{"formula": "monoclinic OsSbTe", "sg": "P2₁/c", "case": "temperature: 300, bands: hse06, carriers: electrons, doping: 19", "xc": "strained cells' stresses (r2SCAN+rVV10)", "longitudinal modulus M passed to AMSET [GPa]": 260}
{"formula": "10H-carborundum", "sg": "P3m1", "xc": "strained cells' stresses (r2SCAN)", "longitudinal modulus M passed to AMSET [GPa]": 499}
{"formula": "rhombohedral BiAlO₃", "xc": "strained cells' stresses (r2SCAN)", "longitudinal modulus M passed to AMSET [GPa]": 229}
{"formula": "tetragonal BeCdSn₂P₄", "sg": "I4̄", "xc": "strained cells' stresses (r2SCAN)", "longitudinal modulus M passed to AMSET [GPa]": 127}
{"formula": "orthorhombic carbon", "sg": "Immm", "xc": "strained cells' stresses (r2SCAN+rVV10)", "longitudinal modulus M passed to AMSET [GPa]": 95}
{"formula": "orthorhombic Cd₄Se₃S", "sg": "Pmn2₁", "xc": "strained cells' stresses (r2SCAN+rVV10)", "longitudinal modulus M passed to AMSET [GPa]": 75}
{"formula": "cubic LiZrPtIn", "sg": "F4̄3m", "case": "temperature: 600, bands: hse06, carriers: holes, doping: 19", "xc": "strained cells' stresses (r2SCAN)", "longitudinal modulus M passed to AMSET [GPa]": 224}
{"formula": "Rb2SeS2", "sg": "Cmc21", "xc": "strained cells' stresses (r2SCAN+rVV10)", "longitudinal modulus M passed to AMSET [GPa]": 35}